Compound & Symmetry & Method & dE_g/dP (HSE06) [meV per GPa] & HSE06 band gap volume deformation potential [eV] \\
\hline
RbCuCl$_2$ (rubidium copper chloride) & C2/c, no. 15 & HSE06, on r2SCAN+rVV10's cells & 97 & -2.07 \\